DFT results

r2SCAN+rVV10 gives Rb$_{3}$SbSe$_{3}$ (space group P2$_{1}$3) an energy separation between the two highest valence bands of 0.00 eV.
r²SCAN predicts that RbTi3NbO9 (space group Pmn21) has an energy separation between the two highest valence bands of 0.00 eV.
r2SCAN+rVV10 gives ThPoO (space group P4/nmm) an energy separation between the two highest valence bands of 0.00 eV.
r2SCAN+rVV10 gives Tl$_{2}$PrYSe$_{4}$ (space group P2/m) an energy separation between the two highest valence bands of 0.88 eV.
r²SCAN predicts that Cu$_{2}$MgSiS$_{4}$ (space group Pmn2$_{1}$) has an energy separation between the two highest valence bands of 0.10 eV.
r2SCAN+rVV10 predicts that CaPbCdCl$_{6}$ (space group P$\bar{3}$1c) has an energy separation between the two highest valence bands of 0.34 eV.
r²SCAN predicts that ErMoO$_{4}$Br (space group P$\bar{1}$) has an energy separation between the two highest valence bands of 0.51 eV.
r2SCAN+rVV10 gives Sr$_{2}$HgSbP (space group Cmc2$_{1}$) an energy separation between the two highest valence bands of 0.04 eV.
r²SCAN predicts that Co$_{3}$IrSb$_{12}$ (space group R$\bar{3}$) has an energy separation between the two highest valence bands of 0.76 eV.
r2SCAN+rVV10 gives Ba$_{3}$Al$_{2}$Bi$_{4}$ (space group C2/c) an energy separation between the two highest valence bands of 0.33 eV.
r²SCAN predicts that MgO (magnesium monoxide) (space group Ibam) has an energy separation between the two highest valence bands of 0.39 eV.
r²SCAN predicts that CsTh$_{2}$(PO$_{4}$)$_{3}$ (space group C2/c) has an energy separation between the two highest valence bands of 0.00 eV.
r²SCAN predicts that BaTe$_{2}$O$_{6}$ (space group Cmcm) has an energy separation between the two highest valence bands of 0.03 eV.
r²SCAN predicts that Rb$_{2}$Al$_{2}$Sb$_{2}$O$_{7}$ (space group P$\bar{3}$m1) has an energy separation between the two highest valence bands of 0.06 eV.
r²SCAN predicts that RbAgSO$_{4}$ (space group P31c) has an energy separation between the two highest valence bands of 0.00 eV.
r2SCAN+rVV10 predicts that ordered Cs$_{1.5}$Rb$_{0.5}$Te (space group P$\bar{4}$m2) has an energy separation between the two highest valence bands of 0.00 eV.
r²SCAN predicts that K2In2B2P4O16(OH)2 (space group P-1) has an energy separation between the two highest valence bands of 0.02 eV.
r²SCAN predicts that LiTaOsSi (space group F$\bar{4}$3m) has an energy separation between the two highest valence bands of 0.00 eV.
r2SCAN+rVV10 gives Fr2NaScCl6 (space group Fm-3m) an energy separation between the two highest valence bands of 0.00 eV.
r2SCAN+rVV10 gives Ba2Sr3CaTe6 (space group C2/m) an energy separation between the two highest valence bands of 0.00 eV.
r²SCAN predicts that Y$_{3}$PS$_{6}$ (space group Cmc2$_{1}$) has an energy separation between the two highest valence bands of 0.11 eV.
r2SCAN+rVV10 predicts that Na$_{2}$ThAs$_{2}$ (space group P$\bar{3}$m1) has an energy separation between the two highest valence bands of 0.00 eV.
r²SCAN predicts that Mg3(SO4)2(OH)2 (space group P43212) has an energy separation between the two highest valence bands of 0.00 eV.
r²SCAN predicts that pyrochlore cadmium pyroantimonate has an energy separation between the two highest valence bands of 0.00 eV.
r²SCAN predicts that CsRb$_{3}$Bi$_{2}$O$_{5}$ (space group Cm) has an energy separation between the two highest valence bands of 0.12 eV.
r²SCAN predicts that Tl2BaCeF8 (space group Pmmm) has an energy separation between the two highest valence bands of 0.18 eV.
r²SCAN gives YNbCo$_{2}$Sb$_{2}$ (space group Pmn2$_{1}$) an energy separation between the two highest valence bands of 0.00 eV.
r2SCAN+rVV10 gives K$_{3}$Tb$_{3}$HfS$_{8}$ (space group R$\bar{3}$m) an energy separation between the two highest valence bands of 0.00 eV.
r²SCAN predicts that moskvinite-(Y) (KNa$_{2}$YSi$_{6}$O$_{15}$) has an energy separation between the two highest valence bands of 0.00 eV.
r2SCAN+rVV10 predicts that Cs3PrSm2Se6 (space group C2/m) has an energy separation between the two highest valence bands of 0.00 eV.
r2SCAN+rVV10 predicts that RbAuS3 (space group C2/c) has an energy separation between the two highest valence bands of 0.18 eV.
r2SCAN+rVV10 gives As$_{2}$Te$_{2}$S (space group P$\bar{1}$) an energy separation between the two highest valence bands of 0.22 eV.